DFT results

With r2SCAN+rVV10, we obtain for 121Sb Mössbauer spectroscopy of GaGeSb in P-3m1 an isomer shift against InSb (Sb) of 0.63 mm/s, a quadrupole coupling (Sb) of -8.24 mm/s, a field gradient Vzz (Sb) of 18.8 ×10²¹ V/m² and a field gradient's asymmetry (Sb) of 0.00.